Q: What does DFT-r2SCAN give for stannite CuInS4Zn2 in I-42m (remark: signs depend on the cell's orientation)?
A: The piezoelectric charge coefficient d14 is 3.4 pC/N and the piezoelectric charge coefficient d36 is 5.3 pC/N.

Task: estimate the r²SCAN+rVV10 and r²SCAN result for InS3Sc in Cmc2_1 (remark: signs depend on the cell's orientation).
Answer: piezoelectric charge coefficient d15 9.9 pC/N, piezoelectric charge coefficient d24 14.1 pC/N, piezoelectric charge coefficient d31 2.3 pC/N, piezoelectric charge coefficient d32 2.1 pC/N and piezoelectric charge coefficient d33 -1.1 pC/N

Q: What does DFT-r2SCAN give for LaO24Y15 in C2 (remark: signs depend on the cell's orientation)?
A: The piezoelectric charge coefficient d34 is 0.2 pC/N and the piezoelectric charge coefficient d36 is 0.0 pC/N.

Task: estimate the DFT-r2SCAN result for As3Cd2PSi2 in C2 (remark: signs depend on the cell's orientation).
Answer: piezoelectric charge coefficient d14 2.6 pC/N, piezoelectric charge coefficient d16 0.2 pC/N, piezoelectric charge coefficient d21 1.5 pC/N, piezoelectric charge coefficient d22 -0.3 pC/N, piezoelectric charge coefficient d23 -1.5 pC/N and piezoelectric charge coefficient d25 -0.9 pC/N

Q: What does r²SCAN+rVV10 and r²SCAN give for AsBa2MgSb in Cmc2_1 (remark: signs depend on the cell's orientation)?
A: The piezoelectric charge coefficient d15 is -3.6 pC/N, the piezoelectric charge coefficient d24 is -16.4 pC/N, the piezoelectric charge coefficient d31 is -4.2 pC/N, the piezoelectric charge coefficient d32 is -27.4 pC/N and the piezoelectric charge coefficient d33 is 42.0 pC/N.

Task: estimate the r²SCAN+rVV10 and r²SCAN result for MgIn2Te2Se2 in C2 (remark: signs depend on the cell's orientation).
Answer: piezoelectric charge coefficient d14 1.7 pC/N, piezoelectric charge coefficient d16 -9.0 pC/N, piezoelectric charge coefficient d21 -3.9 pC/N, piezoelectric charge coefficient d22 -0.5 pC/N, piezoelectric charge coefficient d23 5.0 pC/N and piezoelectric charge coefficient d25 1.3 pC/N

Task: estimate the DFT-r2SCAN result for AsPPt in P2_13 (remark: signs depend on the cell's orientation).
Answer: piezoelectric charge coefficient d14 0.0 pC/N

Task: estimate the DFT-r2SCAN result for BeF4H5LiN2 in Pna2_1 (remark: signs depend on the cell's orientation).
Answer: piezoelectric charge coefficient d15 0.6 pC/N, piezoelectric charge coefficient d24 -1.3 pC/N, piezoelectric charge coefficient d31 -6.3 pC/N, piezoelectric charge coefficient d32 -6.9 pC/N and piezoelectric charge coefficient d33 11.1 pC/N

Q: What does r²SCAN and HSE06 give for INpO5 in Pna2_1 (remark: signs depend on the cell's orientation)?
A: The piezoelectric charge coefficient d15 is -29.9 pC/N, the piezoelectric charge coefficient d24 is -6.4 pC/N, the piezoelectric charge coefficient d31 is -3.5 pC/N, the piezoelectric charge coefficient d32 is 14.4 pC/N and the piezoelectric charge coefficient d33 is -22.3 pC/N.

Task: estimate the r²SCAN and PBEsol+U result for EuIr2P2 in P3_221 (remark: signs depend on the cell's orientation).
Answer: piezoelectric charge coefficient d11 12.8 pC/N and piezoelectric charge coefficient d14 -12.9 pC/N

Task: estimate the DFT-r2SCAN result for Ge2MgO7Sr2 in P-42_1m (remark: signs depend on the cell's orientation).
Answer: piezoelectric charge coefficient d14 4.1 pC/N and piezoelectric charge coefficient d36 -1.7 pC/N

Q: What does r²SCAN+rVV10 and r²SCAN give for CdSeTeZn in I2_12_12_1 (remark: signs depend on the cell's orientation)?
A: The piezoelectric charge coefficient d14 is -3.4 pC/N, the piezoelectric charge coefficient d25 is -3.3 pC/N and the piezoelectric charge coefficient d36 is -2.6 pC/N.